Calculated properties

| crystal | symmetry | system | theory | frequency at which the normalised accumulated lattice thermal conductivity reaches 50% [1/cm] | frequency at which the normalised accumulated lattice thermal conductivity reaches 90% [1/cm] |
|---|---|---|---|---|---|
| rhombohedral AgCa₂O₆Ru | #146 | temp. 300 K | r²SCAN | 57 | 148 |